Calculated properties

| crystal | space group | method | result |
|---|---|---|---|
| sodium germyl (NaGeH3) | #11 | SG4 | unit cell volume 131.2 Å³; number of formula units Z 2 |
| LuNiAs | #216 | r2SCAN | volume of the unit cell 211.4 Å³; number of formula units Z 4; volume per atom 17.62 Å³ |